Simulation summary

With r2SCAN, we obtain for BaPd3Si2 in P6/mmm a density of 7.55 g/cm3, a cohesive energy (E_coh) of 4.61 eV atom⁻¹ and an electronic DOS g(EF) of 0.60 per eV per atom.
With r2SCAN, we obtain for Li5Tl2 in R-3m a frequency of the highest optical mode at q = 0 neglecting LO–TO splitting of 346 1/cm, a min. optical phonon freq. of 47 1/cm and a phonon ω_rms of 236 1/cm.
With PET-MAD-S 1.6 (machine-learned potential), we obtain for TaNb5Bi6 in Cm a shear modulus (VRH average) of 63.54 GPa, a Young's modulus E in the Hill approximation of 162.6 GPa, a ν (Hill average) of 0.279, a longitudinal sound speed in the polycrystalline material of 4.261 km s⁻¹, a transverse sound velocity vt of the polycrystalline aggregate of 2.358 km s⁻¹ and a θD from elastic constants of 275.0 K.
Calculations on Rb2CaSnPo4 in I-42m with r²SCAN+rVV10 yield a density of 6.11 g/cm3 and a cohesive energy (E_coh) of 3.04 eV atom⁻¹.
Calculations on CsMo2FeAs3 in P21/m with r²SCAN+rVV10 yield a cell volume per atom of 24.9 Å³/atom.
With PBEsol, at 300 K with vibrations, we obtain for PrPd2Hg4Tl3 in I4/mmm an atomic volume at 300 K with phonon contributions (PBEsol) of 24.01 Å³/atom.
With r2SCAN, we obtain for BiSCl in Pnma a maximum eigenvalue of the hole effective-mass tensor of 2.78 m_0, a vertical energy spacing from the valence band edge to the next band below of 0.05 eV, a minimum energy separation to the next conduction band for states near the CBM of 0.00 eV, a closest approach in energy of the top valence band to the next lower band around the VBM of 0.00 eV and a r2SCAN limited electron DOS effective mass of 1.93 m_0.
Calculations on SrCu4Ag in Cmmm with linear response in PBEsol yield a λep of 0.25.
With LDA, we obtain for CsCl-type OsAl a cell volume per atom of 13.1 Å³/atom.
With PBE, we obtain for HfSiS in P4/nmm a density of 7.88 g/cm3, a cohesive energy (E_coh) of 5.82 eV atom⁻¹ and an electronic DOS g(EF) of 0.14 per eV per atom.
With DD-r²SCANH with spin-orbit coupling, we obtain for YOBr in P4/nmm a theoretical band gap Eg of 6.70 eV.
Calculations on SrSiF6 in R-3 with r2SCAN yield an ε∞ of 1.94, a lowest optical phonon frequency at Γ of 104 1/cm and a wavenumber of the highest vibrational mode at the Brillouin zone center with TO–LO splitting of 833 1/cm.
Calculations on InP with GW (G0W0 from PBE) yield a theoretical min. direct gap of 1.199 eV. As measured, it has a band gap of 1.42 eV (zincblende, direct).
Calculations on NaGaGe in P4/nmm (no spin) with r2SCAN yield a density of 4.25 g/cm3 and an electronic DOS g(EF) of 0.176 per eV per atom.
With r²SCAN+rVV10, we obtain for Li3LuF6 in R3 (remark: without LO-TO splitting) a maximum zone-center phonon frequency (no LO-TO splitting) of 479 1/cm.
With PBE+D3(BJ), we obtain for a two-dimensional structure of CdCl2 in R-3m (3 layers) a cleavage energy of 0.20 J m-2.
With r2SCAN, we obtain for Zr2RuPt in Fm-3m a cell volume per atom of 18.0 Å³/atom.
Calculations on Li2HgAl in F-43m with anisotropic Eliashberg theory in PBEsol yield a superconducting critical temperature Tc (anisotropic Migdal–Eliashberg) of 0.0 K.
With r²SCAN+U, we obtain for CaNiV2O5 in C2221 a maximum local magnetic moment of 1.67 μB, a magnetization of 0.00 T and an energy of the lowest non-ferromagnetic order relative to the ferromagnetic state of -4.2 meV per magnetic atom.
With r2SCAN, we obtain for Sr2FeTcO6 in C2/m a cell volume per atom of 12.4 Å³/atom.
With r2SCAN, we obtain for Ca2HgSi in Fm-3m a cell volume per atom of 24.9 Å³/atom.
With PBE, we obtain for TiRu2Cu in P4/mmm a DOS within ~0.2 eV of EF of 1.164 states/eV per atom and an avg. Fermi velocity vF of 2.732 10⁵ m/s.
Calculations on ZrVMnOs in F-43m with PBE yield a ΔHf of -0.22 eV atom⁻¹.
Calculations on NbPd3In2 in P4/mmm with r2SCAN yield a magnetic moment of 0.00 Bohr magnetons per atom.
With r2SCAN, we obtain for Na3VO4 in Pmn21 (no spin) a ΔHf of -2.34 eV atom⁻¹. Experiment gives Na3VO4 (phase not stated) a formation enthalpy of -420 kcal/mol (298 K).
With r2SCAN, we obtain for a neutral phosphorus vacancy in Al2PAs in R3m (28-atom cell) a mean outward relaxation of the nearest neighbours around the defect of -0.154 angstrom and a maximum displacement of a host atom from its unrelaxed position of 0.514 angstrom.
Calculations on LuAgSe2 in R-3m with an optimally tuned hybrid (PBE-based) yield a tuned fraction of short-range exact exchange of 31.0 % and a spread Ω of the Wannier function used in the optimal tuning of 2.65 Å².
With r²SCAN+rVV10, we obtain for Nd2TcN3 in Immm a density of 8.12 g/cm3, a formation energy with respect to competing phases of 19 meV per atom and an electronic DOS g(EF) of 0.21 per eV per atom.
Calculations on LiBeF3 in Ama2 with HSE06 yield a theoretical band gap Eg of 9.87 eV.
Calculations on CsAuS in Pmma with r²SCAN+rVV10 yield a density of 6.17 g/cm3 and a cohesive energy (E_coh) of 3.42 eV atom⁻¹.
With PBEsol, we obtain for B2 ScRu in Pm-3m (remark: without LO-TO splitting) a maximum zone-center phonon frequency (no LO-TO splitting) of 221 1/cm.
Calculations on InTeCl in C2/m with optB86b-vdW yield a magnetic moment of 0.00 Bohr magnetons per atom.